At the LDA+U level, AgCoSeS (Cm) (remark: doubtful: it includes the strain energy of another functional's geometry) shows a mixing energy relative to AgCoS2 and AgCoSe2 in the R-3m structure of 3.820 meV per atom.